Ba<sub>2</sub>ZnO<sub>2</sub>F<sub>2</sub> (I4/mmm) by r²SCAN (remark: has imaginary modes) → most imaginary phonon frequency -66 cm-1, highest phonon frequency 604 cm-1, highest longitudinal phonon frequency at gamma 543 cm-1
BiZnF<sub>5</sub> (bismuth zinc fluoride) (C2/c) by r²SCAN (remark: has imaginary modes) → most imaginary phonon frequency -17 cm-1, highest phonon frequency 572 cm-1, highest longitudinal phonon frequency at gamma 562 cm-1
CaHfSiO<sub>5</sub> (C2/c) by r²SCAN (remark: has imaginary modes) → most imaginary phonon frequency -62 cm-1, highest phonon frequency 1013 cm-1, highest longitudinal phonon frequency at gamma 1005 cm-1
Ta<sub>12</sub>NbO<sub>33</sub> (tantalum niobium oxide) (C2) by r²SCAN (remark: has imaginary modes) → most imaginary phonon frequency -98 cm-1
AuRh(SO4)2 (C2/m) by r²SCAN (remark: has imaginary modes) → most imaginary phonon frequency -110 cm-1, highest phonon frequency 1227 cm-1
MgC<sub>2</sub> (magnesium carbide) (P4<sub>2</sub>/mnm) by r²SCAN (remark: has imaginary modes) → most imaginary phonon frequency -118 cm-1, highest phonon frequency 1979 cm-1
K<sub>2</sub>LiCuH<sub>4</sub> (potassium lithium copper hydride) (Fddd) by r²SCAN (remark: has imaginary modes) → most imaginary phonon frequency -32 cm-1, highest phonon frequency 1389 cm-1
ZnNi2O3(O2) (C2/m) by r²SCAN+U (remark: has imaginary modes) → most imaginary phonon frequency -248 cm-1